{"compound": "orthorhombic sodium monosulfide", "space_group": "Cmce", "method": "r2SCAN meta-GGA", "unit cell volume [Å³]": 263.2, "number of atoms in the cell": 12}
{"compound": "monoclinic Cu2PtCl4F2", "space_group": "C2/m", "method": "r²SCAN+rVV10", "unit cell volume (18 atoms) [Å³]": 364.1}
{"compound": "monoclinic Sr39LaCu15HgO64", "space_group": "C2", "method": "r²SCAN+U", "unit cell volume [Å³]": 3427, "number of atoms in the cell": 240}
{"compound": "tetragonal platinum monogermanide", "space_group": "I-4m2", "method": "PBEsol+SOC", "unit cell volume [Å³]": 66.82, "number of formula units Z": 2}